crystal  symmetry  theory  S_vib at 50 K [J/(mol K)]  S_vib at 100 K [J/(mol K)]  S_vib at 200 K [J/(mol K)]  S_vib at 298 K [J/(mol K)]  S_vib at 600 K [J/(mol K)]  S_vib at 1000 K [J/(mol K)]  observed
β-MgMoO4  -  r²SCAN  9.0  30.6  78.0  117.6  204.0  275.4  standard entropy = 118.8 J/(mol K) (298 K)
ZnS  #156  r²SCAN  5.8  18.2  41.4  58.4  91.4  116.4  ZnS (phase not stated): standard entropy = 57.7 J/(mol K) (298 K)